First-principles data

| Compound | Symmetry | Method | Result |
|---|---|---|---|
| Al₃Au₄GeLa₂ | P4̄m2, no. 115 | DFT-r2SCAN | Al 3p orbital occupancy per atom 2.3; band center ε_3p − EF of occupied Al states -3.05 eV; Ge 4s orbital occupancy per atom 1.5; band center ε_4s − EF of occupied Ge states -8.86 eV; Ge 4p orbital occupancy per atom 2.9; band center ε_4p − EF of occupied Ge states -3.61 eV |
| Al₃O₆Y | C2/c, no. 15 | DFT-r2SCAN | Y 4d orbital occupancy per atom 1.1; centre of gravity of the occupied Y 4d states with respect to the top of the valence band -2.76 eV; Al 3p orbital occupancy per atom 0.7; centre of gravity of the occupied Al 3p states with respect to the top of the valence band -3.55 eV; O 2p orbital occupancy per atom 5.1; centre of gravity of the occupied O 2p states with respect to the top of the valence band -2.40 eV |
| Co₇La₃Pd₂ | R3̄m, no. 166 | DFT-r2SCAN | La 5d orbital occupancy per atom 2.6; band center ε_5d − EF of occupied La states -2.51 eV; La 4f orbital occupancy per atom 0.2; band center ε_4f − EF of occupied La states -1.78 eV; Co 3d orbital occupancy per atom 7.7; band center ε_3d − EF of occupied Co states -2.22 eV |
| BaH₇K₅ | Cmcm, no. 63 | DFT-r2SCAN | K 3p orbital occupancy per atom 6.0; centre of gravity of the occupied K 3p states with respect to the top of the valence band -12.84 eV; Ba 5p orbital occupancy per atom 6.0; centre of gravity of the occupied Ba 5p states with respect to the top of the valence band -11.68 eV; H 1s orbital occupancy per atom 1.6; centre of gravity of the occupied H 1s states with respect to the top of the valence band -0.41 eV |